- CoZn3 (space group I4/mmm): PBEsol lowest q = 0 optical phonon frequency ν_opt (minus sign if imaginary) 140.3 cm⁻¹
- L12 Pt3Cd, +1.6% (001) biaxial strain, out-of-plane dimension fixed: HSE06 lowest q = 0 optical phonon frequency ν_opt (minus sign if imaginary) 103.4 cm⁻¹
- Al2Se2Te (space group I41md): r²SCAN lowest q = 0 optical phonon frequency ν_opt (minus sign if imaginary) 49.45 cm⁻¹, mean κ_lat (T = 300 K) 3.747 W m-1 K-1, phonon thermal conductivity perpendicular to the c-axis at 300 K 3.692 W m-1 K-1, phonon thermal conductivity along the c-axis at 300 K 3.857 W m-1 K-1, lattice thermal conductivity (κ_xx + κ_yy + κ_zz)/3 at 300 K with one isotope per element 3.824 W m-1 K-1
- kesterite Cu2ZnSnS4: r²SCAN lowest q = 0 optical phonon frequency ν_opt (minus sign if imaginary) 77.13 cm⁻¹, mean κ_lat (T = 300 K) 9.622 W m-1 K-1, phonon thermal conductivity perpendicular to the c-axis at 300 K 9.610 W m-1 K-1, phonon thermal conductivity along the c-axis at 300 K 9.647 W m-1 K-1, lattice thermal conductivity (κ_xx + κ_yy + κ_zz)/3 at 300 K with one isotope per element 9.730 W m-1 K-1; vs expt.: thermal conductivity 4.72 W/(m K) (300 K)
- Ag2Au2SnPbO4 (space group C2): SevenNet-l3i5 (machine-learned potential) lowest q = 0 optical phonon frequency ν_opt (minus sign if imaginary) 34.21 cm⁻¹
- BaCaGa (space group P4/nmm): PBEsol lowest q = 0 optical phonon frequency ν_opt (minus sign if imaginary) 51.83 cm⁻¹
- Hf3NbPd8 (space group C2/m), lattice parameters set to NbV3Pd8 values: r²SCAN lowest q = 0 optical phonon frequency ν_opt (minus sign if imaginary) 98.89 cm⁻¹
- Li2ZnF4 (space group I4/mmm): PET-MAD-S 1.6 (machine-learned potential) lowest q = 0 optical phonon frequency ν_opt (minus sign if imaginary) -239.3 cm⁻¹
- Na2BaSrAs2 (space group P-4m2): r²SCAN lowest q = 0 optical phonon frequency ν_opt (minus sign if imaginary) 61.20 cm⁻¹
- MgHfZn4 (space group P6/mmm): PET-OMAD-S (machine-learned potential) lowest q = 0 optical phonon frequency ν_opt (minus sign if imaginary) 97.64 cm⁻¹
- Nb3Mo2 (space group I4/mmm): PET-OMAD-S (machine-learned potential) lowest q = 0 optical phonon frequency ν_opt (minus sign if imaginary) 94.08 cm⁻¹
- MgPb5SSe5 (space group P2/m), +4.5% (001) biaxial strain, out-of-plane dimension fixed: PET-OMat-S (machine-learned potential) lowest q = 0 optical phonon frequency ν_opt (minus sign if imaginary) -65.65 cm⁻¹
- MgCuO2 (space group Cmme): PBEsol lowest q = 0 optical phonon frequency ν_opt (minus sign if imaginary) 135.9 cm⁻¹
- ZnLi3 (space group Pm-3m), lattice parameters set to ZnAg3 values: r²SCAN lowest q = 0 optical phonon frequency ν_opt (minus sign if imaginary) 183.1 cm⁻¹
- beta-MoB (space group Cmcm), -0.5% biaxial strain in the (010) plane: PET-OMat-S (machine-learned potential) lowest q = 0 optical phonon frequency ν_opt (minus sign if imaginary) 207.8 cm⁻¹
- Cd4HgSe5 (space group R3m), under 2 GPa pressure: Stillinger-Weber (force field) lowest q = 0 optical phonon frequency ν_opt (minus sign if imaginary) 35.47 cm⁻¹
- magnetite (Fe3O4) (space group Fd-3m), under 5 GPa pressure: PBEsol (remark: doubtful: the run may have ended in a false, metastable or unconverged electronic or spin state) lowest q = 0 optical phonon frequency ν_opt (minus sign if imaginary) 172.8 cm⁻¹
- TaSiCSn (space group R3m): r²SCAN lowest q = 0 optical phonon frequency ν_opt (minus sign if imaginary) 55.23 cm⁻¹
- SrZnSn (space group P63/mmc): PBEsol lowest q = 0 optical phonon frequency ν_opt (minus sign if imaginary) 43.67 cm⁻¹
- SrO2 (space group Cmcm), +1% isotropic strain within the (001) plane: r²SCAN lowest q = 0 optical phonon frequency ν_opt (minus sign if imaginary) 97.88 cm⁻¹, mean electronic dielectric constant ε_∞ 2.641, isotropically averaged refractive index n(λ → ∞) 1.625
- Ag2GaBO4 (space group I-4), +1.5% isotropic strain within the (001) plane: HSE06 lowest q = 0 optical phonon frequency ν_opt (minus sign if imaginary) 74.95 cm⁻¹
- BeZn2CdTe4 (space group Pm): PET-MAD-S 1.6 (machine-learned potential) lowest q = 0 optical phonon frequency ν_opt (minus sign if imaginary) 44.28 cm⁻¹
- BeCd2Te3 (space group P3m1), +2.4% (0001) biaxial strain, out-of-plane dimension fixed: r²SCAN lowest q = 0 optical phonon frequency ν_opt (minus sign if imaginary) 22.03 cm⁻¹, mean electronic dielectric constant ε_∞ 7.338, isotropically averaged refractive index n(λ → ∞) 2.709
- CdZn2STe2 (space group I-4m2), [001] axis strained uniaxially by -3%: PBEsol lowest q = 0 optical phonon frequency ν_opt (minus sign if imaginary) 36.86 cm⁻¹